{"compound": "IrCuGa", "space_group": "P-6m2, no. 187", "method": "DFT (r2SCAN)", "density of states at the Fermi energy including spin-orbit interaction [per eV per atom]": 0.36}
{"compound": "K3Pb2NpSe6", "space_group": "C2/m", "method": "r²SCAN+rVV10", "density of states at the Fermi energy including spin-orbit interaction [per eV per atom]": 0.31}
{"compound": "Ir2NbGa", "space_group": "I4/mmm", "method": "DFT (r2SCAN)", "density of states at the Fermi energy including spin-orbit interaction [per eV per atom]": 0.22}
{"compound": "TaFeRhPt", "space_group": "Pmmm, no. 47", "method": "DFT (r2SCAN)", "density of states at the Fermi energy including spin-orbit interaction [per eV per atom]": 0.31, "E_coh with spin-orbit coupling [eV per atom]": 6.16}
{"compound": "SrSn4Se8", "space_group": "R-3m, no. 166", "method": "r²SCAN+rVV10", "density of states at the Fermi energy including spin-orbit interaction [per eV per atom]": 0.41}
{"compound": "ordered YTe0.5S0.5", "space_group": "R-3m, no. 166", "method": "r²SCAN+rVV10", "density of states at the Fermi energy including spin-orbit interaction [per eV per atom]": 0.27}
{"compound": "La4Ir2Ag", "space_group": "R-3m, no. 166", "method": "r²SCAN+rVV10", "density of states at the Fermi energy including spin-orbit interaction [per eV per atom]": 0.73}
{"compound": "Ni3Te2", "space_group": "C2/m, no. 12", "method": "r²SCAN+rVV10", "density of states at the Fermi energy including spin-orbit interaction [per eV per atom]": 0.75}
{"compound": "PtO(PO4)", "space_group": "C2/c, no. 15", "method": "DFT (r2SCAN)", "density of states at the Fermi energy including spin-orbit interaction [per eV per atom]": 0.12, "E_coh with spin-orbit coupling [eV per atom]": 4.56}
{"compound": "NbWIrPt", "space_group": "Pmmm", "method": "DFT (r2SCAN)", "density of states at the Fermi energy including spin-orbit interaction [per eV per atom]": 0.45, "E_coh with spin-orbit coupling [eV per atom]": 6.84}
{"compound": "BaAu2BiSb", "space_group": "P4/nmm, no. 129", "method": "r²SCAN+rVV10", "density of states at the Fermi energy including spin-orbit interaction [per eV per atom]": 0.41}
{"compound": "Sr2In2Bi3", "space_group": "C2/m, no. 12", "method": "r²SCAN+rVV10", "density of states at the Fermi energy including spin-orbit interaction [per eV per atom]": 0.22}
{"compound": "Ni5GaTe2", "space_group": "I4/mmm, no. 139", "method": "r²SCAN+rVV10", "density of states at the Fermi energy including spin-orbit interaction [per eV per atom]": 0.37}
{"compound": "La2RuPt3Al4", "space_group": "P-4m2, no. 115", "method": "DFT (r2SCAN)", "density of states at the Fermi energy including spin-orbit interaction [per eV per atom]": 0.54, "E_coh with spin-orbit coupling [eV per atom]": 5.44}
{"compound": "Tl5Br6", "space_group": "C2/m, no. 12", "method": "r²SCAN+rVV10", "density of states at the Fermi energy including spin-orbit interaction [per eV per atom]": 0.23}
{"compound": "HfZr2Ge2", "space_group": "P4/mbm, no. 127", "method": "DFT (r2SCAN)", "density of states at the Fermi energy including spin-orbit interaction [per eV per atom]": 0.73}
{"compound": "Ta2AuAl", "space_group": "I4/mmm, no. 139", "method": "DFT (r2SCAN)", "density of states at the Fermi energy including spin-orbit interaction [per eV per atom]": 0.45}
{"compound": "Ni4Pd15Au", "space_group": "P4/mmm, no. 123", "method": "DFT (r2SCAN)", "density of states at the Fermi energy including spin-orbit interaction [per eV per atom]": 1.04}
{"compound": "La2ScPt7P3", "space_group": "I-4m2", "method": "DFT (r2SCAN)", "density of states at the Fermi energy including spin-orbit interaction [per eV per atom]": 0.34, "E_coh with spin-orbit coupling [eV per atom]": 5.68}
{"compound": "Ni2RhIr2", "space_group": "P-3m1", "method": "DFT (r2SCAN)", "density of states at the Fermi energy including spin-orbit interaction [per eV per atom]": 1.11, "E_coh with spin-orbit coupling [eV per atom]": 5.38}
{"compound": "BaIr2GaAs", "space_group": "I4mm, no. 107", "method": "DFT (r2SCAN)", "density of states at the Fermi energy including spin-orbit interaction [per eV per atom]": 0.22}
{"compound": "Cu4AuZn4", "space_group": "I4/mmm, no. 139", "method": "DFT (r2SCAN)", "density of states at the Fermi energy including spin-orbit interaction [per eV per atom]": 0.27}
{"compound": "ScRhBi", "space_group": "F-43m, no. 216", "method": "DFT (r2SCAN)", "density of states at the Fermi energy including spin-orbit interaction [per eV per atom]": 0.80}
{"compound": "HfTi2AlN", "space_group": "P4/mmm, no. 123", "method": "DFT (r2SCAN)", "density of states at the Fermi energy including spin-orbit interaction [per eV per atom]": 0.54, "E_coh with spin-orbit coupling [eV per atom]": 5.74}